DFT results

r2SCAN meta-GGA predicts that LaPdBN [P4/nmm, #129] (remark: metallic, and in good metals electrons carry most of the heat) has a B/G ratio of 2.37, a P-wave velocity V<sub>P</sub> of 5.52 km/s, a speed of sound (transverse waves) of 2.87 km/s, a mean sound velocity v<sub>m</sub> of 3.21 km/s, a θ<sub>D</sub> of 392 K and a minimum lattice thermal conductivity κ<sub>min</sub> of 1.1 W/m-K. r2SCAN meta-GGA gives columbite-type magnesium metavanadate a B/G ratio of 2.23, a P-wave velocity V<sub>P</sub> of 7.65 km/s, a speed of sound (transverse waves) of 4.05 km/s, a mean sound velocity v<sub>m</sub> of 4.53 km/s, a θ<sub>D</sub> of 624 K and a minimum lattice thermal conductivity κ<sub>min</sub> of 1.9 W/m-K. r2SCAN meta-GGA predicts that NbNiPd [Cmcm, #63] (remark: metallic, and in good metals electrons carry most of the heat) has a B/G ratio of 2.80, a P-wave velocity V<sub>P</sub> of 5.59 km/s, a speed of sound (transverse waves) of 2.75 km/s, a mean sound velocity v<sub>m</sub> of 3.09 km/s, a θ<sub>D</sub> of 380 K and a minimum lattice thermal conductivity κ<sub>min</sub> of 1.1 W/m-K. r2SCAN meta-GGA gives Sr3Ca [P4/mmm] (remark: metallic, and in good metals electrons carry most of the heat) a B/G ratio of 2.21, a P-wave velocity V<sub>P</sub> of 2.93 km/s, a speed of sound (transverse waves) of 1.56 km/s, a mean sound velocity v<sub>m</sub> of 1.74 km/s, a θ<sub>D</sub> of 138 K and a minimum lattice thermal conductivity κ<sub>min</sub> of 0.24 W/m-K. r²SCAN+rVV10 gives La<sub>2</sub>ScAs<sub>2</sub> [P4/mbm, #127] (remark: metallic, and in good metals electrons carry most of the heat) a B/G ratio of 2.01, a P-wave velocity V<sub>P</sub> of 4.47 km/s, a speed of sound (transverse waves) of 2.45 km/s, a mean sound velocity v<sub>m</sub> of 2.73 km/s, a θ<sub>D</sub> of 275 K and a minimum lattice thermal conductivity κ<sub>min</sub> of 0.60 W/m-K. r2SCAN meta-GGA predicts that Y<sub>6</sub>Sn<sub>2</sub>ON [Fm-3m, #225] (remark: metallic, and in good metals electrons carry most of the heat) has a B/G ratio of 1.90, a P-wave velocity V<sub>P</sub> of 5.08 km/s, a speed of sound (transverse waves) of 2.83 km/s, a mean sound velocity v<sub>m</sub> of 3.15 km/s, a θ<sub>D</sub> of 336 K and a minimum lattice thermal conductivity κ<sub>min</sub> of 0.77 W/m-K. r2SCAN meta-GGA gives HfTiCSe [P-6m2, #187] (remark: metallic, and in good metals electrons carry most of the heat) a B/G ratio of 1.39, a P-wave velocity V<sub>P</sub> of 6.03 km/s, a speed of sound (transverse waves) of 3.66 km/s, a mean sound velocity v<sub>m</sub> of 4.04 km/s, a θ<sub>D</sub> of 491 K and a minimum lattice thermal conductivity κ<sub>min</sub> of 1.2 W/m-K. r2SCAN meta-GGA predicts that BaMg<sub>2</sub>FeH<sub>8</sub> [P-3m1, #164] has a B/G ratio of 1.29, a P-wave velocity V<sub>P</sub> of 5.77 km/s, a speed of sound (transverse waves) of 3.56 km/s, a mean sound velocity v<sub>m</sub> of 3.93 km/s, a θ<sub>D</sub> of 539 K and a minimum lattice thermal conductivity κ<sub>min</sub> of 1.5 W/m-K.